cubic BN | SevenNet-l3i5 (machine-learned potential) | volume of the conventional unit cell (Z = 4) 47.36 Å³
Hf3SnO8 (Immm) | DFT (PBEsol) | cell volume (Z = 2) 298.4 Å³